DFT results

crystal  space group  theory  remark  result
PdRuMo2  I4/mmm, tetragonal  DFT (r2SCAN)  -  unit cell volume 117.7 Å³; number of formula units Z 2; volume per atom 14.71 Å³
Zr2SiGe  Pmmm, orthorhombic  DFT (PBE)  doubtful  unit-cell volume 75.20 Å³; number of formula units Z 1
NaGaH4 (sodium gallium hydride)  Cmcm, orthorhombic  DFT (r2SCAN)  -  unit cell volume (24 atoms) 311.8 Å³; volume per atom 12.99 Å³
Ba5O3Se2  Immm, orthorhombic  r2SCAN+rVV10  -  volume of the unit cell 545.6 Å³; number of atoms in the cell 20